{"compound": "Zn0.75Cu0.25WO4", "space_group": "P2/c, monoclinic", "system": "substitutionally disordered alloy", "method": "r2SCAN", "ΔH_mix/[x(1 − x)] [eV per shared site]": 0.152, "theoretical density [g cm⁻³]": 7.90, "excess volume over the linear Vegard interpolation between end members [%]": -0.4}